First-principles data

Ba2AmTeO6 (R-3); r2SCAN; energy above hull 100 meV/atom; cohesive energy 5.07 eV/atom; states at Fermi level 0.08 per eV per atom; unenhanced Sommerfeld coefficient 2.0 mJ/(mol K²); density 7.59 g/cm³; formation energy with spin-orbit coupling -2.512 eV/atom
PuNi3-type GdFe3 (R-3m); r2SCAN; energy above hull 0.0 meV/atom; cohesive energy 4.51 eV/atom; states at Fermi level 0.69 per eV per atom; unenhanced Sommerfeld coefficient 6.52 mJ/(mol K²); density 8.45 g/cm³
La2Ni3PtSb4 (P-4m2); r2SCAN; energy above hull 25 meV/atom; cohesive energy 4.57 eV/atom; states at Fermi level 0.39 per eV per atom; unenhanced Sommerfeld coefficient 9.1 mJ/(mol K²); density 9.02 g/cm³; formation energy with spin-orbit coupling -0.789 eV/atom
ScFe2BP (I4mm); r2SCAN; energy above hull 143 meV/atom; cohesive energy 5.27 eV/atom; states at Fermi level 0.41 per eV per atom; unenhanced Sommerfeld coefficient 4.80 mJ/(mol K²); density 5.48 g/cm³
Ni8Al2Si (C2/m); r2SCAN; energy above hull 77 meV/atom; cohesive energy 4.84 eV/atom; states at Fermi level 0.77 per eV per atom; unenhanced Sommerfeld coefficient 20.0 mJ/(mol K²); density 7.64 g/cm³
PdAu2 (I4/mmm); r2SCAN; energy above hull 18 meV/atom; cohesive energy 3.74 eV/atom; states at Fermi level 0.37 per eV per atom; unenhanced Sommerfeld coefficient 2.64 mJ/(mol K²); density 16.67 g/cm³; formation energy with spin-orbit coupling -0.093 eV/atom
YPt4Au (F-43m); r2SCAN; energy above hull 0.0 meV/atom; cohesive energy 5.82 eV/atom; states at Fermi level 0.47 per eV per atom; unenhanced Sommerfeld coefficient 6.60 mJ/(mol K²); density 16.67 g/cm³; formation energy with spin-orbit coupling -0.753 eV/atom
Rh5Ir2Pt5 (C2/m); r2SCAN; energy above hull 50 meV/atom; cohesive energy 5.81 eV/atom; states at Fermi level 1.46 per eV per atom; unenhanced Sommerfeld coefficient 41.3 mJ/(mol K²); density 17.97 g/cm³; formation energy with spin-orbit coupling 0.000 eV/atom
Y2FeB10 (Pbam); r2SCAN; energy above hull 18 meV/atom; cohesive energy 6.29 eV/atom; states at Fermi level 0.13 per eV per atom; unenhanced Sommerfeld coefficient 4.0 mJ/(mol K²); density 4.45 g/cm³
Fe6ZnP4 (Amm2); r2SCAN; energy above hull 90 meV/atom; cohesive energy 4.16 eV/atom; states at Fermi level 0.45 per eV per atom; unenhanced Sommerfeld coefficient 11.7 mJ/(mol K²); density 6.71 g/cm³
La6Co2In (C2/m); r2SCAN; energy above hull 65 meV/atom; cohesive energy 4.09 eV/atom; states at Fermi level 0.67 per eV per atom; unenhanced Sommerfeld coefficient 14.22 mJ/(mol K²); density 6.91 g/cm³
YNiGa (P-62m); r2SCAN; energy above hull 31 meV/atom; cohesive energy 4.50 eV/atom; states at Fermi level 0.77 per eV per atom; unenhanced Sommerfeld coefficient 5.46 mJ/(mol K²); density 6.81 g/cm³
LaY2Zr (R3m); r2SCAN; energy above hull 104 meV/atom; cohesive energy 4.36 eV/atom; states at Fermi level 1.05 per eV per atom; unenhanced Sommerfeld coefficient 9.92 mJ/(mol K²); density 5.43 g/cm³
BaSrMg2Si2 (P4mm); r2SCAN; energy above hull 9 meV/atom; cohesive energy 3.23 eV/atom; states at Fermi level 0.06 per eV per atom; unenhanced Sommerfeld coefficient 0.84 mJ/(mol K²); density 3.35 g/cm³
La2Ir5AlB2 (P4/mbm); r2SCAN; energy above hull 236 meV/atom; cohesive energy 6.58 eV/atom; states at Fermi level 0.25 per eV per atom; unenhanced Sommerfeld coefficient 5.9 mJ/(mol K²); density 13.9 g/cm³; formation energy with spin-orbit coupling -0.604 eV/atom
Hf6MnBi2 (P-62m); r2SCAN; energy above hull 36 meV/atom; cohesive energy 5.31 eV/atom; states at Fermi level 0.39 per eV per atom; unenhanced Sommerfeld coefficient 8.19 mJ/(mol K²); density 13.08 g/cm³; formation energy with spin-orbit coupling -0.185 eV/atom